Computed values

Task: estimate the r²SCAN result for Se3Zr2 (C2/m).
Answer: density ρ 5.99 g/cm3, decomposition energy (negative if stable) 12 meV/atom, cohesive energy E_c 5.37 eV/atom and DOS(E_F) 0.50 per eV per atom